Formula & Symmetry & Method & Result \\
\hline
BaSr2PbF8 & I4/mmm & r²SCAN + spin-orbit coupling & valence-band spin splitting 0.00 meV; α (VB spin splitting) 0.00 eV Å; spin splitting ΔCB 0.00 meV; SOC-induced spin-splitting parameter α (conduction band) 0.00 eV Å \\
Mg3In2F8 & C2/m & r²SCAN + spin-orbit coupling & valence-band spin splitting 0.00 meV; α (VB spin splitting) 0.00 eV Å; spin splitting ΔCB 0.00 meV; SOC-induced spin-splitting parameter α (conduction band) 0.00 eV Å \\
Al2Sn(BO3)2F2 & I4_1/amd & r²SCAN + spin-orbit coupling & valence-band spin splitting 0.00 meV; α (VB spin splitting) 0.00 eV Å; spin splitting ΔCB 0.00 meV; SOC-induced spin-splitting parameter α (conduction band) 0.00 eV Å \\
LaMoBO6 & P2_1/c & r²SCAN + spin-orbit coupling & valence-band spin splitting 0.00 meV; α (VB spin splitting) 0.00 eV Å; spin splitting ΔCB 0.00 meV; SOC-induced spin-splitting parameter α (conduction band) 0.00 eV Å \\
Mg2ScPaN4 & P2/m & r²SCAN + spin-orbit coupling & valence-band spin splitting 0.00 meV; α (VB spin splitting) 0.00 eV Å; spin splitting ΔCB 0.00 meV; SOC-induced spin-splitting parameter α (conduction band) 0.00 eV Å \\
Ag2TeI4 & I4/m & r²SCAN + spin-orbit coupling & valence-band spin splitting 0.00 meV; α (VB spin splitting) 0.00 eV Å; spin splitting ΔCB 0.00 meV; SOC-induced spin-splitting parameter α (conduction band) 0.00 eV Å \\
C3H6N6O & P2_1/c & r²SCAN + spin-orbit coupling & valence-band spin splitting 0.00 meV; α (VB spin splitting) 0.00 eV Å; spin splitting ΔCB 0.00 meV; SOC-induced spin-splitting parameter α (conduction band) 0.00 eV Å \\
KTaMoO6 & P3 & r²SCAN + spin-orbit coupling & valence-band spin splitting 36 meV; α (VB spin splitting) 0.16 eV Å; spin splitting ΔCB 24 meV \\
KNaS3 & Cmc2_1 & r²SCAN + spin-orbit coupling & valence-band spin splitting 0.00 meV; spin splitting ΔCB 0.00 meV \\
Ag2HgSiSe2S2 & C2 & r²SCAN + spin-orbit coupling & valence-band spin splitting 44 meV; spin splitting ΔCB 0.00 meV; SOC-induced spin-splitting parameter α (conduction band) 0.09 eV Å \\
Sc3TaO7 & C222_1 & r²SCAN + spin-orbit coupling & valence-band spin splitting 0.00 meV; spin splitting ΔCB 12 meV; SOC-induced spin-splitting parameter α (conduction band) 0.17 eV Å \\
Bi2Pd(SeO3)4 & P2_1/c & r²SCAN + spin-orbit coupling & valence-band spin splitting 0.00 meV; α (VB spin splitting) 0.00 eV Å; spin splitting ΔCB 0.00 meV; SOC-induced spin-splitting parameter α (conduction band) 0.00 eV Å \\